DFT results

Formula  Symmetry  System  Functional  Sommerfeld coefficient [mJ/(mol K²)]
W3MoCr2  P4/mmm  (101) surface, 11.6 Å film  PBEsol+DMFT  20.328
MoSbAs  C2/m  -  PBEsol+DMFT  3.273